{"formula": "Ge0.875Zn0.125Se", "sg": "Pnma, orthorhombic", "case": "configurationally random alloy", "xc": "r²SCAN+rVV10", "mean atomic volume [Å3/atom]": 24.1}
{"formula": "δ-yttrium disilicate", "sg": "Pnma, orthorhombic", "case": "free holes", "xc": "r²SCAN + spin-orbit coupling", "Seebeck coefficient at 900 K and a carrier concentration of 1e+18 cm⁻³ [uV/K]": 781, "Seebeck coefficient at 900 K and a carrier concentration of 1e+19 cm⁻³ [uV/K]": 583, "Seebeck coefficient at 900 K and a carrier concentration of 1e+20 cm⁻³ [uV/K]": 384, "Seebeck coefficient at 900 K and a carrier concentration of 1e+21 cm⁻³ [uV/K]": 184}